Simulation summary

r²SCAN gives Au$_2$Ga$_2$Ni (P2$_1$/m) an interband ε2 (3 eV) of 14 and an interband ε2 (5 eV) of 5.8.
HSE06 gives FeGeMn (Pmmn) a computed band gap of 0.00 eV.
r²SCAN gives CaIn$_5$Pd$_3$ (Cmcm) a resistivity times mean free path along worst axis of 36.7 ×10⁻¹⁶ Ω m².
rVV10 predicts that a sheet of Zr3TaSe8 (R-3m) (2 layers) has a work function of 5.16 eV.
r²SCAN predicts that Eu$_2$FeN$_3$ (P$\bar{1}$) has a site moments (Fe) of 2.06 μB.
r²SCAN gives As$_2$BaCoIr (I$\bar{4}$m2) an electrons per atom (filled shells, As 4s) of 1.7, a band centre from the Fermi level (filled shells, As 4s) of -11.93 eV, an electrons per atom (filled shells, As 4p) of 3.9 and a band centre from the Fermi level (filled shells, As 4p) of -4.24 eV.
r²SCAN predicts that AgFePt$_6$ (P4/mmm) has an interband ε2 (3 eV) of 12 and an interband ε2 (5 eV) of 4.8.
r2SCAN+rVV10 predicts that In$_2$S$_3$ (Cmc2$_1$) has a mean Bader basin volume (In) of 17.0 Å³ and a mean Bader basin volume (S) of 28.4 Å³.
r²SCAN gives Au10In3 (P63/m) a resistivity times mean free path along worst axis of 14.8 ×10⁻¹⁶ Ω m².
r2SCAN+rVV10 gives C$_4$H$_4$CdN$_6$S$_4$ (C2/c) a nearest neighbours (N–H) of 1.01 Å, a nearest neighbours (C–N) of 1.31 Å, a nearest neighbours (C–S) of 1.73 Å and a nearest neighbours (Cd–N) of 2.30 Å.
r²SCAN gives GaIrO$_6$Y (P$\bar{3}$1c) (at T = 300 K) a lattice thermal conductivity (a) of 7.7 W/(m K), a lattice thermal conductivity (b) of 7.7 W/(m K) and a lattice thermal conductivity (c) of 6.1 W/(m K).
r²SCAN predicts that Co$_2$ScZr (P4/mmm) has a magnetisation of 0.22 T and a spin polarisation at Fermi level of 53 %.
MS-PBEl predicts that Mo$_2$PtSe$_2$Te$_4$ (P$\bar{6}$m2) (biaxially strained by -2% in the (0001) plane) has a computed band gap of 0.00 eV.
r²SCAN gives the (0001) surface of AlRhO3 (P63/mmc) (ending in half a plane of AlO over O, from the bulk band edges) a surface ionization energy of 6.05 eV.
r²SCAN gives AlMoO$_6$Sb (P$\bar{3}$1c) a field gradient Vzz (Al) of 0.37 ×10²¹ V/m², a field gradient's asymmetry (Al) of 0.18, a quadrupole coupling size (Al) of 1.30 MHz, a highest NQR line (Al) of 0.388 MHz, a field gradient Vzz (Mo) of 14.9 ×10²¹ V/m² and a field gradient's asymmetry (Mo) of 0.02.
r²SCAN gives the 237Np Mössbauer spectrum of Li2ScNpO6 (R3) an isomer shift against NpAl2 (Np) of -85 mm/s, a quadrupole coupling (Np) of -1.82 mm/s, a field gradient Vzz (Np) of -0.93 ×10²¹ V/m² and a field gradient's asymmetry (Np) of 0.00.
r2SCAN+rVV10 predicts that BrH$_2$I$_3$U$_2$ (P3m1) has an effective density of valence states at 300 K of 4.4e+20 per cm³, a distance to the next valence band of its spin of 0.08 eV and a distance to the valence top of the other spin of 0.00 eV.
r²SCAN gives YGe2 (Cmcm) a net moment of 0.00 μB/atom.
r2SCAN+rVV10 shifted to the HSE06 gap gives CsI$_6$Ta (C2/c) a refractive index at long wavelengths of 2.57, an electronic permittivity of 6.62, a refractive index at 589 nm of 3.60, a birefringence at long wavelengths of 0.125, a birefringence at 589 nm of 0.142 and an onset of direct absorption at 1 per μm of 1.73 eV.
r²SCAN predicts that Ag$_3$CaZn$_8$ (P3m1) has an absorption of a small sphere in water (400 to 700 nm) of 12 μm²/μm³ and an absorption of a small sphere in water (700 to 1350 nm) of 3.0 μm²/μm³.
r2SCAN+U shifted to the HSE06 gap gives Fe$_2$Li$_4$O$_{12}$TeW (P1) a refractive index at long wavelengths of 2.68, an electronic permittivity of 7.16, a refractive index at 589 nm of 3.45, a birefringence at long wavelengths of 0.581, a birefringence at 589 nm of 1.477 and an onset of direct absorption at 1 per μm of 1.60 eV.
r2SCAN shifted to the HSE06 gap predicts that AgVS2 (C2/m) has a computed onset above band gap of 0.11 eV, an onset of direct absorption at 10 per μm of 1.91 eV, a direct absorption at 589 nm of 32 per μm and an efficiency of an ideal solar cell 0.5 μm thick by direct absorption of 28.0 %.
r²SCAN predicts that Co$_2$InNb (P4/mmm) has a states at the Fermi level per eV per atom of its element (Co 3d) of 0.32, a states at the Fermi level per eV per atom of its element (Nb 4d) of 0.98, a states at the Fermi level per eV per atom of its element (In 5s) of 0.027 and a states at the Fermi level per eV per atom of its element (In 5p) of 0.11.
r2SCAN+D3(BJ) gives Mo$_2$S$_4$Te$_2$W (Cm) a mean electron mass of 0.63 m_e.
r2SCAN+rVV10 gives Br$_2$Cl$_6$Na$_3$Re (C2/m) a net moment of 0.17 μB/atom.
r²SCAN predicts that Cu$_{19}$La$_5$P$_{12}$ (P$\bar{6}$2m) has a density of 6.79 g/cm³.
r2SCAN+U predicts that BaFeLaNbO$_6$ (I$\bar{4}$) has a mean electron mass of 2.40 m_e.
r2SCAN with HSE06 band edges predicts that V$_{Ba}$ in BBa$_2$BrO$_3$ (P$\bar{3}$m1) (Wyckoff position 2d (1/3, 2/3, 0.07), most favorable growth conditions for the defect) (remark: further charges may be stable) has a formation energy with Fermi level in mid gap of -0.23 eV.
r²SCAN predicts that Ir$_3$Pu$_5$ (I4/mcm) has a unscreened plasma energy of free electrons of 1.06 eV, a lowest plasmon of 13.57 eV, a plasmonic quality −ε1/ε2 at 633 nm of 0.01, a sunlight absorbed by an opaque piece of 40 %, a daylight through a 10 nm film of 19 % and a width of hyperbolic range of 0.00 eV.
PET-OMat-S (machine-learned potential) gives La4PtPS2 (P2/m) a volume of 26.8 Å³/atom.
r2SCAN+rVV10 gives BiAlTeCl4 (I-4) an elastic constant (C11) of 33.1 GPa, an elastic constant (C12) of 11.9 GPa, an elastic constant (C13) of 11.6 GPa, an elastic constant (C33) of 22.8 GPa, an elastic constant (C44) of 5.1 GPa and an elastic constant (C66) of 7.7 GPa.
AM05 gives Br$_6$HfHg$_3$Se$_2$ (P2$_1$/c) (remark: doubtful) a hole mass (harmonic mean over directions) of 2.389 m_e.